Computed values

crystal	space group	system	measured	functional	remark	net moment [μB/atom]
orthorhombic ThSbN	Cmcm, #63	-	-	r2SCAN	-	0.00
triclinic Co₄O₁₁P₂	P1̄, #2	-	-	r2SCAN+U	-	0.00
trigonal V₂ZrO₆Br₂	P3̄m1, #164	-	-	r2SCAN	-	0.00
YZnGe	P-6m2	-	-	r2SCAN	-	0.00
orthorhombic TaRb₃S₄	Pnma, #62	-	-	r2SCAN+rVV10	-	0.00
inverse spinel Fe₂NiO₄	Imma, #74	-	Fe2NiO4 (inverse spinel, Fd-3m): saturation moment per atom 0.314 μB (0 K)	r2SCAN	-	0.29
tetragonal Cu₁₂Ba₅K₅Te₂₀	P4mm, #99	-	-	r2SCAN	-	0.00
cubic IrNiLiGe	F4̄3m, #216	-	-	r2SCAN	-	0.00
trigonal MoVRbCl₆	P3m1, #156	-	-	r2SCAN+U	-	0.67
rhombohedral IrTe₆Br₃	R3̄c, #167	-	-	r2SCAN+rVV10	-	0.00
orthorhombic AlGaRh	C222₁, #20	-	-	r2SCAN	-	0.00
cubic Ni₂Ca	Fd3̄m, #227	at the lattice parameters of CaPd₂	-	PBEsol	-	0.12
rhombohedral RbClO₃	R3m, #160	-	-	r2SCAN	-	0.00
hexagonal BiAuBa	P6₃/mmc, #194	-	-	r2SCAN	-	0.00
Bi2GeI2	R-3m	-	-	rev-vdW-DF2	-	0.00
monoclinic PtSi₂As₂	Cc, #9	-	-	r2SCAN	-	0.00
LiBi2Sb	P4/mmm	-	-	r2SCAN+rVV10	-	0.00
MgPd3O4	P-43n	-	-	r2SCAN	-	0.00
cubic RhCaH₃	Pm3̄m, #221	-	-	r2SCAN	-	0.00
SrPr4Pt5	Cmcm	-	-	r2SCAN+rVV10	4f moments left out	0.00
tetragonal ZnLa₂O₂S₂	P4₂/nmc, #137	-	-	r2SCAN	-	0.00
CdCrO4	Cmcm	-	-	r2SCAN	-	0.00
hexagonal ZnPtBa	P6₃/mmc, #194	-	-	r2SCAN+rVV10	-	0.00
hexagonal La₅Ge₃P	P6₃/mcm, #193	-	-	r2SCAN+rVV10	-	0.00
orthorhombic InHgNb₃Ti₃	Pmm2, #25	-	-	r2SCAN	-	0.00
tetragonal SnF₄	I4/mmm, #139	-	-	r2SCAN+rVV10	-	0.00
tetragonal CdAu₄	I4/m, #87	-	-	r2SCAN	-	0.00
monoclinic Hg₃Tl₂Se₄	C2/c, #15	-	-	r2SCAN+rVV10	-	0.00
orthorhombic ZnPtC₄N₄	Cccm, #66	-	-	r2SCAN	-	0.00
trigonal InCuCaP₂	P3m1, #156	-	-	HSE06	-	0.00
TbTl9	P2/m	-	-	r2SCAN	4f moments left out	0.00
hexagonal Pt₃Pa	P6₃/mmc, #194	-	-	r2SCAN	-	0.00